Calculated properties

| Crystal | Symmetry | Functional | Result |
|---|---|---|---|
| B4 Hf3 Nb1 | Amm2, #38 | r2SCAN | unit-cell volume (Z = 2) 200.0 Å³ |
| HfZrSi2O8 | P2 | MACE-MPA-0 (machine-learned potential) | unit-cell volume (12 atoms) 121.7 Å³ |
| As2 Ga1 In2 Sb1 | P3m1, #156 | PBE | volume of the unit cell 357.8 Å³; number of atoms in the cell 12; volume per atom 29.82 Å³ |
| Ag | Fm-3m | rVV10 | conventional cell volume (4 atoms) 72.59 Å³; volume per atom 18.15 Å³ |
| Bi1 P2 Sc3 | P63/mmc, #194 | PET-OMat-S (machine-learned potential) | cell volume V (12 atoms) 255.2 Å³ |
| Pb4 S1 Se3 | Imma, #74 | LDA | unit cell volume 841.3 Å³; number of formula units Z 4 |
| Ge1 Li1 Se4 Y1 | Pnma, #62 | r2SCAN+rVV10 | unit-cell volume 718.8 Å³; number of atoms in the cell 28 |